Calculated properties

- Y6Ir2Ge (space group Immm): r2SCAN L* (CIELAB colour) 77, CIELAB a* -1, CIELAB b* 3, chroma in the CIE L*a*b* colour space 3
- Ti₆Sn₂C (space group P3̄m1): r2SCAN L* (CIELAB colour) 73, CIELAB a* 0.00, CIELAB b* 2, chroma in the CIE L*a*b* colour space 2
- ZrRuRhZn (space group Pmmm): r2SCAN L* (CIELAB colour) 77, CIELAB a* -4, CIELAB b* 0.00, chroma in the CIE L*a*b* colour space 4
- V5W4Pd (space group P4/mmm): r2SCAN L* (CIELAB colour) 80, CIELAB a* 3, CIELAB b* 3, chroma in the CIE L*a*b* colour space 4